## Cl₃Sb (P6₃/mmc)
HSE06+D3 results
energy of formation: -0.81 eV per atom
experiment: Cl3Sb (Pnma): formation enthalpy = -382 kJ/mol, or -0.9898 eV/atom (298 K)